Compound	Space group	Case	Method	Remark	Unpaired electron count at charge +1	Unpaired electron count at charge 0
Sr2ZnMoO6	I4/m	La on Sr's site	r²SCAN with HSE06 band edges	further charges may be stable	0.00	1